Simulation summary

We ran r2SCAN+D3(BJ) on a sheet of orthorhombic CuGeO3 in Pmma (1 layer) (remark: not the ground state) and found that its magnetic moment per atom is 0.20 μB per atom.
When intermetallic Ti2AuZn in P4/mmm is calculated with r²SCAN, the magnetic moment per atom is 0.00 μB per atom.
When intermetallic Sc8IrZn2 in C2/m is calculated with r²SCAN, the magnetic moment per atom is 0.14 μB per atom.
We ran r2SCAN+U on MgIn11W12O48 in Amm2 (remark: the magnetic order is undecided) and found that its magnetic moment per atom is 0.01 μB per atom.
When intermetallic FeCo2Ga3 in P4/mmm (+3% biaxial strain in the (001) plane, other dimensions held) is calculated with MVS (remark: doubtful: the cells may be in different spin or electronic states, so their differences needn't come from the stated change), the magnetic moment per atom is 0.54 μB per atom.
We ran BEEF-vdW on AlB2-type CrB2 in P6/mmm and found that its magnetic moment per atom is 0.40 μB per atom.
We ran r2SCAN+U on Li2MnOF3 in P4_1 and found that its magnetic moment per atom is 0.57 μB per atom.
When Si33C31 in P3m1 is calculated with r²SCAN, the magnetic moment per atom is 0.00 μB per atom.
When Hf2SnVSe8 (hafnium tin vanadium selenide) in P3m1 is calculated with r²SCAN, the magnetic moment per atom is 0.08 μB per atom.
We ran r2SCAN+D4 on AlBr (aluminium monobromide) in Cmcm and found that its magnetic moment per atom is 0.00 μB per atom.
When intermetallic NbRuCoAl in F-43m is calculated with HSE06, the magnetic moment per atom is 0.25 μB per atom.
When Na3AlP2 in Ibam is calculated with r²SCAN, the magnetic moment per atom is 0.00 μB per atom.